First-principles data

With r²SCAN+rVV10, we obtain for LiTlBr4 in I-4 an average partial charge on lithium by Bader partitioning of 0.89 e, an average partial charge on thallium by Bader partitioning of 1.09 e and an average partial charge on bromine by Bader partitioning of -0.49 e.
With r2SCAN, we obtain for Ge4 Ni1 Sr2 Zn3 in P$\bar{4}$m2 an average partial charge on strontium by Bader partitioning of 1.38 e, an average partial charge on nickel by Bader partitioning of -0.27 e, an average partial charge on zinc by Bader partitioning of 0.01 e and an average partial charge on germanium by Bader partitioning of -0.63 e.
With r²SCAN+rVV10, we obtain for Ta2 Te6 V1 in C2/m an average partial charge on tantalum by Bader partitioning of 1.39 e, an average partial charge on vanadium by Bader partitioning of 1.09 e and an average partial charge on tellurium by Bader partitioning of -0.65 e.
With r2SCAN, we obtain for Sc2ZrInN in P4/mmm an average partial charge on scandium by Bader partitioning of 1.45 e, an average partial charge on zirconium by Bader partitioning of 1.25 e, an average partial charge on indium by Bader partitioning of -2.07 e and an average partial charge on nitrogen by Bader partitioning of -2.09 e.
Calculations on Hg2 Pb1 Rb2 Se4 in C2/m with r²SCAN+rVV10 yield an average partial charge on rubidium by Bader partitioning of 0.81 e, an average partial charge on lead by Bader partitioning of 0.96 e, an average partial charge on mercury by Bader partitioning of 0.34 e and an average partial charge on selenium by Bader partitioning of -0.81 e.
With r²SCAN+rVV10, we obtain for O1 Se3 Te1 in P1 an average partial charge on tellurium by Bader partitioning of 1.60 e, an average partial charge on selenium by Bader partitioning of -0.14 e and an average partial charge on oxygen by Bader partitioning of -1.19 e.
With r2SCAN, we obtain for Bi1 Hf1 P1 Zr1 in P6$_{3}$mc an average partial charge on hafnium by Bader partitioning of 1.60 e, an average partial charge on zirconium by Bader partitioning of 1.54 e, an average partial charge on bismuth by Bader partitioning of -1.17 e and an average partial charge on phosphorus by Bader partitioning of -1.97 e.
With r2SCAN, we obtain for Tutton salt K$_{2}$Mg(SeO$_{4}$)$_{2}$·6H$_{2}$O an average partial charge on potassium by Bader partitioning of 0.90 e, an average partial charge on magnesium by Bader partitioning of 1.78 e, an average partial charge on hydrogen by Bader partitioning of 0.64 e, an average partial charge on selenium by Bader partitioning of 2.95 e and an average partial charge on oxygen by Bader partitioning of -1.22 e.
Calculations on Ag2 Cs2 Te4 U1 in C2/m with r²SCAN+rVV10 yield an average partial charge on cesium by Bader partitioning of 0.76 e, an average partial charge on silver by Bader partitioning of 0.10 e, an average partial charge on uranium by Bader partitioning of 1.79 e and an average partial charge on tellurium by Bader partitioning of -0.87 e.
Calculations on Ir1 O6 Sb1 Zn1 in P4$_{2}$nm with r2SCAN yield an average partial charge on zinc by Bader partitioning of 1.44 e, an average partial charge on iridium by Bader partitioning of 2.13 e, an average partial charge on antimony by Bader partitioning of 3.02 e and an average partial charge on oxygen by Bader partitioning of -1.10 e.
With r²SCAN+rVV10, we obtain for La3 N1 Te3 in P2$_{1}$/c an average partial charge on lanthanum by Bader partitioning of 1.79 e, an average partial charge on nitrogen by Bader partitioning of -1.69 e and an average partial charge on tellurium by Bader partitioning of -1.22 e.
With r2SCAN, we obtain for La2CoAgIn in P4/mmm an average partial charge on lanthanum by Bader partitioning of 1.19 e, an average partial charge on cobalt by Bader partitioning of -1.00 e, an average partial charge on silver by Bader partitioning of -1.10 e and an average partial charge on indium by Bader partitioning of -0.28 e.
Calculations on Dy1 In1 Pt2 in P6$_{3}$/mmc with r2SCAN yield an average partial charge on dysprosium by Bader partitioning of 1.72 e, an average partial charge on platinum by Bader partitioning of -1.18 e and an average partial charge on indium by Bader partitioning of 0.64 e.
Calculations on As1 Cs3 Se4 in Pnma with r²SCAN+rVV10 yield an average partial charge on cesium by Bader partitioning of 0.79 e, an average partial charge on arsenic by Bader partitioning of 0.68 e and an average partial charge on selenium by Bader partitioning of -0.76 e.
Calculations on Ag1 Cu1 F8 Pd2 in C2/m with r²SCAN+U yield an average partial charge on silver by Bader partitioning of 1.00 e, an average partial charge on copper by Bader partitioning of 1.47 e, an average partial charge on palladium by Bader partitioning of 1.35 e and an average partial charge on fluorine by Bader partitioning of -0.65 e.
Calculations on Cr1 O5 Pa1 in C2 with r2SCAN yield an average partial charge on chromium by Bader partitioning of 2.23 e, an average partial charge on protactinium by Bader partitioning of 3.04 e and an average partial charge on oxygen by Bader partitioning of -1.05 e.
With r2SCAN, we obtain for Dy2 Ge5 Ir3 in Ibam an average partial charge on dysprosium by Bader partitioning of 1.70 e, an average partial charge on iridium by Bader partitioning of -1.23 e and an average partial charge on germanium by Bader partitioning of 0.06 e.
Calculations on Cd(SH)Cl in Pmn21 with r2SCAN yield an average partial charge on cadmium by Bader partitioning of 1.12 e, an average partial charge on hydrogen by Bader partitioning of 0.05 e, an average partial charge on sulfur by Bader partitioning of -0.50 e and an average partial charge on chlorine by Bader partitioning of -0.67 e.
Calculations on La2FeGa6 in Fm-3m with r2SCAN yield an average partial charge on lanthanum by Bader partitioning of 1.36 e, an average partial charge on iron by Bader partitioning of 0.08 e and an average partial charge on gallium by Bader partitioning of -0.47 e.
Calculations on Sc4Ir3Al16 in P4/mmm with r2SCAN yield an average partial charge on scandium by Bader partitioning of 1.40 e, an average partial charge on iridium by Bader partitioning of -4.92 e and an average partial charge on aluminum by Bader partitioning of 0.57 e.
Calculations on TaFe4Ir in F-43m with r2SCAN yield an average partial charge on tantalum by Bader partitioning of 1.32 e, an average partial charge on iron by Bader partitioning of -0.03 e and an average partial charge on iridium by Bader partitioning of -1.19 e.
With r2SCAN, we obtain for Al1 Hf4 P1 in P4/mcc an average partial charge on hafnium by Bader partitioning of 0.72 e, an average partial charge on aluminum by Bader partitioning of -1.19 e and an average partial charge on phosphorus by Bader partitioning of -1.68 e.
With r2SCAN, we obtain for Bi6 Sc5 Zr5 in Amm2 an average partial charge on scandium by Bader partitioning of 1.33 e, an average partial charge on zirconium by Bader partitioning of 0.85 e and an average partial charge on bismuth by Bader partitioning of -1.81 e.
Calculations on Ag3 I8 Np1 in R$\bar{3}$m with r²SCAN+rVV10 yield an average partial charge on silver by Bader partitioning of 0.41 e, an average partial charge on neptunium by Bader partitioning of 1.90 e and an average partial charge on iodine by Bader partitioning of -0.39 e.
Calculations on Ag1 Al1 Ge1 Te4 in I$\bar{4}$ with r²SCAN+rVV10 yield an average partial charge on silver by Bader partitioning of 0.12 e, an average partial charge on aluminum by Bader partitioning of 1.95 e, an average partial charge on germanium by Bader partitioning of 0.43 e and an average partial charge on tellurium by Bader partitioning of -0.63 e.
Calculations on C14 Laves phase DyMg2 in P63/mmc with r2SCAN yield an average partial charge on dysprosium by Bader partitioning of 0.87 e.
Calculations on Ba3PdBi2 in Pnma with r²SCAN+rVV10 yield an average partial charge on barium by Bader partitioning of 1.21 e, an average partial charge on palladium by Bader partitioning of -0.82 e and an average partial charge on bismuth by Bader partitioning of -1.41 e.
With r²SCAN+rVV10, we obtain for ScCl5 in P2/m an average partial charge on scandium by Bader partitioning of 2.02 e and an average partial charge on chlorine by Bader partitioning of -0.40 e.
With r2SCAN, we obtain for LaPtCuAl5 in Imm2 an average partial charge on lanthanum by Bader partitioning of 1.48 e, an average partial charge on platinum by Bader partitioning of -4.33 e, an average partial charge on copper by Bader partitioning of -2.68 e and an average partial charge on aluminum by Bader partitioning of 1.11 e.
With r²SCAN+rVV10, we obtain for S4 Si1 Tl1 Y1 in P2$_{1}$2$_{1}$2$_{1}$ an average partial charge on thallium by Bader partitioning of 0.71 e, an average partial charge on yttrium by Bader partitioning of 2.05 e, an average partial charge on silicon by Bader partitioning of 2.71 e and an average partial charge on sulfur by Bader partitioning of -1.37 e.
Calculations on Au4 Ca1 Cu1 Mg2 in R$\bar{3}$m with r2SCAN yield an average partial charge on calcium by Bader partitioning of 1.44 e, an average partial charge on magnesium by Bader partitioning of 1.60 e, an average partial charge on copper by Bader partitioning of 0.25 e and an average partial charge on gold by Bader partitioning of -1.22 e.
Calculations on Rb2 Te4 Tm1 Y1 in P2/m with r²SCAN+rVV10 yield an average partial charge on rubidium by Bader partitioning of 0.77 e, an average partial charge on thulium by Bader partitioning of 1.82 e, an average partial charge on yttrium by Bader partitioning of 1.89 e and an average partial charge on tellurium by Bader partitioning of -1.31 e.